compound & space group & theory & remark & result \\
\hline
zinc telluride (110) (F$\bar{4}$3m) deposited on zirconia(100) (P4$_{2}$/nmc) & - & r2SCAN+rVV10 & - & ideal work of separation 0.59 J m-2; shortest nearest-neighbour distance across the interface 1.96 angstrom; dipole-induced potential shift at the interface 1.22 eV \\
Ba$_{8}$MnFe$_{3}$S$_{16}$ & Pm, no. 6 & HSE06 & - & theoretical band gap 0.00 eV \\
Sr$_{5}$Nb$_{5}$O$_{16}$ & Pmn2$_{1}$, no. 31 & r2SCAN & - & Nb–O nearest-neighbor distance 1.83 angstrom; Sr–O nearest-neighbor distance 2.46 angstrom \\
cadmium chromium selenide spinel & - & PBE+D3 & D3 may have made this false & C33 94.8 GPa; C44 33.1 GPa; C66 33.1 GPa \\